[Tersoff (force field)] diamond-cubic Ge: conventional cell volume = 181.0 Å³, number of atoms in the cell = 8
[PET-OMAD-S (machine-learned potential)] LaAgSn [F-43m]: conventional cell volume (12 atoms) = 329.0 Å³